First-principles data

perturbation theory (r2SCAN) predicts that β-InSe (P63/mmc) has an electronic contribution to the dielectric constant as entered in AMSET of 7.1. perturbation theory (r2SCAN) predicts that tetragonal ordered Mg0.75Cd0.25Te (P-4m2) has an electronic contribution to the dielectric constant as entered in AMSET of 5.5. perturbation theory (r2SCAN) gives triclinic CaCo4Sb10Sn2 (P1) (temperature: 300, bands: hse06, carriers: electrons, doping: 19) an electronic contribution to the dielectric constant as entered in AMSET of 32.0. perturbation theory (r2SCAN) predicts that Ag2GaAlO4 (P-3m1) (temperature: 300, bands: hse06, carriers: holes, doping: 19) has an electronic contribution to the dielectric constant as entered in AMSET of 5.4.